1. Mg<sub>4</sub>MnS<sub>5</sub> (space group C2/m, monoclinic): hybrid DFT (HSE06) high-frequency relative permittivity 5.30, optical refractive index 2.30, n<sub>max</sub> − n<sub>min</sub> 0.005, reflectivity below the band gap 0.156, electronic polarizability α<sub>e</sub> 24.8 Å³ per formula unit
2. Sr2SmCu2TaO8 (space group P4/mmm): hybrid DFT (HSE06) high-frequency relative permittivity 4.59, optical refractive index 2.14, n<sub>max</sub> − n<sub>min</sub> 0.162, reflectivity below the band gap 0.132, electronic polarizability α<sub>e</sub> 23.0 Å³ per formula unit